{"compound": "Sr2HfRuO6", "space_group": "P4/mbm", "method": "GGA-PBE", "remark": "another spin order may be lower", "total magnetic moment per formula unit [μB]": 1.99}
{"compound": "Ti₂AlC MAX phase", "space_group": "P6₃/mmc", "method": "OFR2", "total magnetic moment per formula unit [μB]": 0.00}